DFT results

[DFT-r2SCAN] LaPtGe2 [Cmcm]: net moment = 0.00 μB/formula unit
[DFT-PBEsol] Mg5Al6O14 [Pmma]: net moment = 0.00 μB/formula unit
[DFT-r2SCAN] GeNb2Mo2S8 [Cmce]: net moment = 0.00 μB/formula unit
[DFT-r2SCAN] Cs2TlSbI6 [C2/m]: net moment = 0.00 μB/formula unit